Simulation summary

| compound | space group | functional | normalized volume derivative of the magnetic moment, (V/M)(dM/dV) | K [GPa] |
|---|---|---|---|---|
| HfCoRhAl | F-43m | r2SCAN | 1.28 | 182 |